Crystal & Symmetry & Theory & Result \\
\hline
VFe$_2$Ni & P4/mmm & r2SCAN & cell volume V (4 atoms) 46.48 Å³ \\
zinc-blende SiGe & F-43m & rev-vdW-DF2 & unit cell volume 176.2 Å³; number of formula units Z 4 \\
HfRu2MoO8 & P2/m & SevenNet-l3i5 (machine-learned potential) & unit-cell volume 140.1 Å³; number of atoms in the cell 12 \\
Sr$_5$Au$_2$O$_8$ & I4/mmm & r2SCAN & unit cell volume (30 atoms) 451.2 Å³ \\
La4RuAu3 & Pmm2 & r2SCAN & conventional cell volume (8 atoms) 213.7 Å³; volume per atom 26.71 Å³ \\
Ba$_2$N & P4/nmm & r2SCAN+SOC & unit cell volume 271.7 Å³; number of atoms in the cell 6; volume per atom 45.28 Å³ \\
ZnAs$_2$F$_{12}$ & P$\bar{1}$ & rVV10 & volume of the conventional unit cell 186.5 Å³; number of atoms in the cell 15 \\
TaSeS & R3m & r2SCAN & unit-cell volume (hexagonal axes, Z = 6) 382.5 Å³ \\